Simulation summary

| Crystal | Symmetry | Functional | Remark | Result |
|---|---|---|---|---|
| rhombohedral perovskite AlPrO₃ | - | r²SCAN | - | unit-cell volume (hexagonal axes, 30 atoms) 321.6 Å³ |
| MoVPtSe₆ | No. 8 | rVV10 | - | volume of the unit cell (18 atoms) 381.9 Å³; volume per atom 21.22 Å³ |
| scheelite-type MoEuO₄ | - | r2SCAN+U | - | cell volume V 329.8 Å³; number of atoms in the cell 24 |
| Nb₂TaSb | No. 40 | LAK | - | unit cell volume (Z = 4) 308.3 Å³ |
| FeLi₂Cl₄ | No. 74 | r2SCAN+U+rVV10 | - | conventional cell volume (Z = 4) 549.1 Å³ |
| Al₂GaP₃ | No. 156 | DFT-LDA | - | unit cell volume 119.5 Å³; number of formula units Z 1 |
| Cu₂Mo | No. 139 | vdW-DF-C09 | - | unit-cell volume 76.19 Å³; number of formula units Z 2 |
| MoCeBa₂Se₆ | No. 123 | GGA-PBEsol | - | volume of the conventional unit cell 288.9 Å³; number of formula units Z 1 |
| Sc5InN6 | C2/m | GGA-PBE | - | conventional cell volume (Z = 2) 282.9 Å³ |
| MoSSe | No. 62 | r2SCAN+D3(BJ)-ATM | - | cell volume V 235.1 Å³; number of atoms in the cell 12 |
| Ruddlesden–Popper antiperovskite Li₇O₂Br₃ | - | GGA-PBE | - | cell volume 343.0 Å³; number of formula units Z 2 |
| ZnInO₅P | No. 15 | r2SCAN+rVV10 | - | volume of the unit cell (Z = 4) 381.1 Å³ |
| WSSe | No. 156 | GFN1-xTB (tight binding) | doubtful: it relaxed to a cell whose proportions differ from the given one's by over 8% | cell volume (Z = 3) 160.1 Å³ |
| Zn₃CdS₃Te | No. 156 | r2SCAN+D4 | - | unit cell volume 181.5 Å³; number of atoms in the cell 8 |
| In₄Cu₅ | No. 139 | GGA-PBEsol | - | unit cell volume 293.7 Å³; number of formula units Z 2 |
| cubic GeTe | - | GGA-PBEsol | - | unit cell volume (8 atoms) 206.1 Å³ |
| Li₃Ge₄Cl₁₁ | No. 5 | r2SCAN+D4 | - | cell volume V 897.1 Å³; number of atoms in the cell 36 |
| Zr5Si2As2 | Cmce | r²SCAN | - | volume of the conventional unit cell (36 atoms) 687.2 Å³ |
| UB₈ | No. 166 | GGA-PBE | - | unit cell volume (hexagonal axes, Z = 3) 214.9 Å³ |
| Ti₄Rb₄Si₃O₁₆ | No. 215 | r²SCAN | - | volume of the conventional unit cell 447.1 Å³; number of atoms in the cell 27; volume per atom 16.56 Å³ |
| NiFeMn | No. 107 | MEAM (force field) | - | unit cell volume (6 atoms) 70.64 Å³ |
| orthorhombic perovskite TiFeO₃ | - | r2SCAN+U | - | unit cell volume (20 atoms) 202.8 Å³; volume per atom 10.14 Å³ |
| In₂CuNb | No. 123 | r2SCAN+SOC | - | unit cell volume (4 atoms) 71.89 Å³; volume per atom 17.97 Å³ |
| Cu₂PdTe₆ | No. 162 | MACE-MPA-0 (machine-learned potential) | - | unit cell volume 218.2 Å³; number of atoms in the cell 9 |